DFT results

## ScNpO3 [Pnma]
r²SCAN results
spacing between the uppermost valence band and the next one of like spin: 0.00 eV

## rocksalt TiC, dilute point defect B_C
r²SCAN results
solution enthalpy at the solid solubility limit: 1.45 eV
volume change ΔV: 2.4 Å³ per solute atom
strongest impurity–vacancy binding energy (vacancy on a neighbouring site): 0.02 eV

## C10H16O [P21]
r2SCAN+rVV10 shifted to the HSE06 gap results
absorption threshold for vertical transitions at α = 1 μm⁻¹: 7.03 eV
computed blueshift of the absorption onset from the bandgap: 1.61 eV
absorption threshold for vertical transitions at α = 10 μm⁻¹: 7.29 eV
direct absorption coefficient at 589 nm: 0.00 per μm
limiting efficiency of a 0.5-micrometre-thick solar cell based on the direct absorption spectrum: 0.0 %

## La2Ni9Al [Cmmm]
r²SCAN results
magnon band width: 219 meV

## Mn2AtBr3 [P-3m1]
HSE results
computed E_gap: 3.31 eV

## Li2InCl3 [P-4m2], at 4 GPa
HSE results
computed E_gap: 3.95 eV

## V4GaC2S [P-6m2]
r²SCAN results
lightness in the CIE L*a*b* color space: 77
CIELAB a* (+ red, − green): -2
b* (CIELAB color): 3
chroma C*: 4

## double perovskite Sr2MgReO6
r²SCAN results
Mg quadrupolar coupling constant CQ (absolute value): 0.330 MHz
maximum magnesium nuclear quadrupole resonance (NQR) frequency: 0.099 MHz
principal EFG component Vzz at the Re site: -1.32 ×10²¹ V/m²
EFG asymmetry parameter η at the Re site: 0.00
Re quadrupolar coupling constant CQ (absolute value): 61.7 MHz
maximum rhenium nuclear quadrupole resonance (NQR) frequency: 18.5 MHz

## corundum-type Mg4Ta2O9
r2SCAN+rVV10 results
heat of formation: -3.14 eV/atom

## Ba2PtSi [P21/m]
r²SCAN results
imaginary part of the interband dielectric function at 3 eV: 8.6
imaginary part of the interband dielectric function at 5 eV: 5.4

## C2H8N2S2Zn2 [Pbca]
r2SCAN with spin–orbit coupling results
spin splitting of the valence band: 0.00 meV
linear spin-splitting coefficient for holes: 0.00 eV Å
conduction band spin-splitting energy: 0.00 meV
conduction-band spin-splitting coefficient α: 0.00 eV Å

## ZnBe2Te3 [Cc]
r²SCAN results
computed Eg (direct): 2.77 eV

## Hf2PtS4Se2 [P3m1], neutral point defect Se_S (site 1 of 4), supercell of 36 atoms
HSE06+D3(BJ) results
computed largest spacing between adjacent energy levels near the Fermi level: 1.027 eV
computed energy of the lowest unoccupied state relative to the highest occupied state: 1.027 eV

## ordered In0.5Ga0.5S0.5Te0.5 [P3m1]
AFQMC results
E_coh: 3.179 eV/atom

## Hf3MnN [Cmcm]
r²SCAN results
heat of formation: -0.86 eV/atom

## Pu2AsS [R-3m]
r²SCAN results
imaginary part of the interband dielectric function at 3 eV: 6.1
imaginary part of the interband dielectric function at 5 eV: 6.9

## TiRu3Al5 [Imm2]
DFT-LDA results
computed E_gap: 0.00 eV

## Na4LiNi5O10 [C2/m]
r2SCAN+U results
spacing between the uppermost valence band and the next one of like spin: 0.01 eV

## Sr2ZnSn3 [Pmm2]
r²SCAN results
principal EFG component Vzz at the Zn site: 3.64 ×10²¹ V/m²
EFG asymmetry parameter η at the Zn site: 0.73
Zn quadrupolar coupling constant CQ (absolute value): 10.7 MHz
maximum zinc nuclear quadrupole resonance (NQR) frequency: 2.97 MHz

## CrCo3Ni [P-1]
r²SCAN results
worst-axis resistivity scaling figure of merit ρ0 × λ: 14.4 ×10⁻¹⁶ Ω m²
charge-current spin polarization Pj: 16 %

## NaBa2Cu3S5 [C2/m]
revPBE results
heat of formation: -0.96 eV/atom

## Sc5Ga2Sn [Fmmm]
r²SCAN results
density of states N(E) averaged over approximately EF ± 0.4 eV: 0.941 states/eV per atom

## Ag2AsS2 [Pc]
r2SCAN shifted to the HSE06 gap results
n∞: 2.85
optical permittivity ε_opt: 8.13
RI at 589 nm: 3.30
Δn(λ → ∞): 0.060
birefringence at 589 nm: 0.327
absorption threshold for vertical transitions at α = 1 μm⁻¹: 1.78 eV

## NbWV2S8 [Imm2]
PBEsol+DMFT results
long-time d-shell moment in the paramagnet (maximum over sites): 0.542 μB
largest instantaneous d-shell magnetic moment: 1.830 μB